First-principles data

r²SCAN+rVV10 run on monoclinic C4H20N4O6P2Zn (No. 14) finished: electron band mass = 1.10 m_e
WC run on rhombohedral PbAl4Sb4S (No. 160) finished: electron band mass = 0.45 m_e
TASK run on tetragonal Cs2GeClBr5 (No. 107) finished: electron band mass = 0.75 m_e
LAK run on SnSi3O8 (P-4m2) finished: electron band mass = 0.69 m_e
r²SCAN+U run on monoclinic CuNi2(PO4)2 (No. 14) finished: electron band mass = 6.60 m_e
HISS run on 1T-Gd2CCl2 (P-3m1) finished: electron band mass = 0.40 m_e
MS1 run on NaLaTi2O6 (R3) (remark: doubtful) finished: electron band mass = 0.80 m_e
TASK run on rhombohedral boron monoselenide (BSe) (No. 166), at 4 GPa finished: electron band mass = 0.34 m_e
DFT-r2SCAN run on Ba2YAlO5 (Imma) finished: electron band mass = 0.61 m_e
r²SCAN+rVV10 run on triclinic C7H11NO5 (No. 2) finished: electron band mass = 8.50 m_e
TASK run on monoclinic InGaAl2BAs5 (No. 8) finished: electron band mass = 0.32 m_e
DFT-r2SCAN run on monoclinic aluminium phosphate (AlPO4) (No. 4) finished: electron band mass = 0.57 m_e
r²SCAN+rVV10 run on monoclinic Lu2Br3 (No. 12) finished: electron band mass = 1.40 m_e
r²SCAN+rVV10 run on triclinic C12H15ClN4O7 (No. 2) finished: electron band mass = 6.70 m_e
DFT-PBEsol run on In2GaB7N10 (P1) (remark: doubtful: it relaxed to a cell whose proportions differ from the given one's by over 8%) finished: electron band mass = 0.72 m_e
r²SCAN+rVV10 run on triclinic Bi2Se4Cl7 (No. 2) finished: electron band mass = 3.60 m_e
r²SCAN-L run on tetragonal NaAg3Cl3Br (No. 123) finished: electron band mass = 0.29 m_e
DFT-r2SCAN run on orthorhombic Y2Sc2AlN5 (No. 71) (remark: doubtful) finished: electron band mass = 0.31 m_e
DFT-r2SCAN run on rhombohedral MgAl2HfO6 (No. 146) finished: electron band mass = 0.86 m_e
WC run on rhombohedral potassium niobate, -4.5% biaxial strain in the (11-20) plane, other dimensions held finished: electron band mass = 0.37 m_e
HSE06+D3(BJ) run on monoclinic Hf3S4Se2 (No. 8) (remark: doubtful) finished: electron band mass = 0.54 m_e
DFT-r2SCAN run on CsH2AsO4 (Fdd2) finished: electron band mass = 0.52 m_e
r²SCAN+rVV10 run on monoclinic Rb2GeSe3 (No. 12) finished: electron band mass = 1.00 m_e
r²SCAN+rVV10 run on trigonal silver telluride (Ag2Te) (No. 164) finished: electron band mass = 0.05 m_e; vs measured: Ag2Te (β, Fm-3m): electron mass 0.11 m_e